DFT results

Cl4Na2O2Pu (C2/m, no. 12)
functional: r2SCAN meta-GGA
nearest neighbours (Pu–O): 1.73 Å
nearest neighbours (Pu–Cl): 2.69 Å
nearest neighbours (Na–Cl): 2.92 Å